First-principles data

DFT-r2SCAN predicts that the Mössbauer signal from 189Os nuclei in cobalt aluminum osmium oxide (CoAlOsO₆) (P3̄1c, #163) has an isomer shift against a source of ¹⁸⁹Ir (Os) of -1.49 mm/s. DFT-r2SCAN predicts that Zr4IrZn (I422) has an elastic constant (C11) of 180 GPa, an elastic constant (C12) of 125 GPa, an elastic constant (C13) of 96.8 GPa, an elastic constant (C33) of 167 GPa, an elastic constant (C44) of 44.7 GPa and an elastic constant (C66) of 16.7 GPa. DFT-r2SCAN gives Mg₈Au₃Sn₂ intermetallic (Cmmm, #65) a nearest neighbours (Mg–Au) of 2.80 Å and a nearest neighbours (Mg–Sn) of 2.86 Å. DFT-r2SCAN gives SrHgSn intermetallic (P6₃mc, #186) a shear modulus of 22.9 GPa, a Young's modulus of 57.0 GPa, a Poisson ratio of 0.24, a density of 7.69 g/cm³, a hydrostatic bulk modulus of 29.4 GPa and a universal anisotropy index of 2.7. DFT-r2SCAN gives La₂IrCu intermetallic (P4/mmm, #123) a plasma frequency of 4.80 eV, a rms Fermi velocity of 5.51 ×10⁵ m/s, a resistivity times mean free path of 12.3 ×10⁻¹⁶ Ω m², a lowest plasma frequency of 4.21 eV, a highest plasma frequency of 5.06 eV and a resistivity times mean free path along best axis of 10.9 ×10⁻¹⁶ Ω m². DFT-r2SCAN gives La₂CoZnIn intermetallic (P4/mmm, #123) an energy of formation of -0.26 eV per atom. DFT-r2SCAN predicts that La2IrPt4Ga3 (P-4m2) has an absorption of a small sphere in water (400 to 700 nm) of 20 μm²/μm³ and an absorption of a small sphere in water (700 to 1350 nm) of 4.8 μm²/μm³. r2SCAN+rVV10 gives Si₂Se (P2₁2₁2, #18) a bulk modulus of 37 GPa.